Simulation summary

RbO3Cl (space group #160) | PBE+D3 | unit cell volume (hexagonal axes, Z = 3): 257.4 Å³
PdFe4 (space group #12) | EAM (force field) | unit cell volume: 121.2 Å³ | number of atoms in the cell: 10
Li2CaSnTe2Se2 (space group #42) | TM | unit cell volume (Z = 4): 812.5 Å³
La2Sb (space group #139) | PBE | unit cell volume: 395.3 Å³ | number of formula units Z: 4
ScAl3N4 (space group #156) | PBEsol | unit cell volume: 90.86 Å³ | number of formula units Z: 1
BaSr3Ni2O8 (space group #38) | PBEsol | unit cell volume: 362.5 Å³ | number of formula units Z: 2
W3CrCu2B (space group #227) | PBE | unit cell volume: 1448 Å³ | number of formula units Z: 16 | volume per atom: 12.93 Å³
CoPtNi2GeSi (space group P4mm) | HSEsol | unit cell volume: 71.24 Å³ | number of formula units Z: 1
PtTa2Te6 (space group #2) | rev-vdW-DF2 (remark: doubtful: it relaxed to a cell whose proportions differ from the given one's by over 8%) | unit cell volume: 243.7 Å³ | number of formula units Z: 1
LaYSe2F2 (space group #166) | r2SCAN+rVV10 | unit cell volume (hexagonal axes): 416.0 Å³ | number of formula units Z: 3
dhcp cobalt metal (space group #194) | MACE-MPA-0 (machine-learned potential) | unit cell volume: 43.54 Å³ | number of atoms in the cell: 4
Mn6FeRh (space group #123) | r2SCAN | unit cell volume (Z = 1): 109.1 Å³